Calculated properties

Q: What does r2SCAN+rVV10 give for C2H9NO6P2 (space group P-1) (remark: has imaginary modes)?
A: The min. phonon freq. (imag. as negative) is -737 cm^-1, the upper limit of the phonon spectrum is 3417 cm^-1 and the maximum longitudinal phonon frequency at the Gamma point is 3417 cm^-1.

Task: estimate the HSE06 + SOC result for holes in Sr2H3I (space group P-3m1).
Answer: thermopower at 300 K for a doping level of 1e+18 cm⁻³ 437 μV K⁻¹, thermopower at 300 K for a doping level of 1e+19 cm⁻³ 247 μV K⁻¹ and thermopower at 300 K for a doping level of 1e+20 cm⁻³ 92 μV K⁻¹

Q: What does r²SCAN give for Cu2Sr3O4 (space group Cmcm)?
A: The cell volume per atom is 15.0 Å³ per atom.

Task: estimate the r2SCAN+rVV10 result for RuLa5Te4 (space group I4/m).
Answer: imaginary part of the dielectric constant due to interband transitions at 0.5 eV 15, imaginary part of the dielectric constant due to interband transitions at 0.75 eV 12, imaginary part of the dielectric constant due to interband transitions at 1 eV 8.6, imaginary part of the dielectric constant due to interband transitions at 1.25 eV 4.6, imaginary part of the dielectric constant due to interband transitions at 1.5 eV 4.4 and imaginary part of the dielectric constant due to interband transitions at 2 eV 6.0